Simulation summary

Within DFT-r2SCAN, La5Ti2O12 in C2/m is found to have an electric field gradient Vzz at Ti of -4.54 ×10²¹ V/m², a Ti-site field-gradient asymmetry parameter of 0.82, an absolute value of the nuclear quadrupole coupling constant of titanium of 27.1 MHz and a highest nuclear quadrupole resonance frequency of titanium of 5.39 MHz.
Within DFT-r2SCAN, Mg2FeGa3 in #63 is found to have an electric field gradient Vzz at Mg of -0.42 ×10²¹ V/m², a Mg-site field-gradient asymmetry parameter of 0.80, an absolute value of the nuclear quadrupole coupling constant of magnesium of 2.01 MHz, a highest nuclear quadrupole resonance frequency of magnesium of 0.551 MHz, an electric field gradient Vzz at Fe of -1.26 ×10²¹ V/m² and a Fe-site field-gradient asymmetry parameter of 0.21.
Within DFT-r2SCAN, Ba2Pt4In3Sb in #115 is found to have an electric field gradient Vzz at Ba of 0.68 ×10²¹ V/m², an absolute value of the nuclear quadrupole coupling constant of barium of 3.86 MHz, a highest nuclear quadrupole resonance frequency of barium of 1.98 MHz, an electric field gradient Vzz at Sb of -11.2 ×10²¹ V/m² and a Sb-site field-gradient asymmetry parameter of 0.00.
Within DFT-r2SCAN, Ta2Al3 in #43 is found to have an electric field gradient Vzz at Ta of -10.7 ×10²¹ V/m², a Ta-site field-gradient asymmetry parameter of 0.51, an absolute value of the nuclear quadrupole coupling constant of tantalum of 818 MHz and a highest nuclear quadrupole resonance frequency of tantalum of 171 MHz.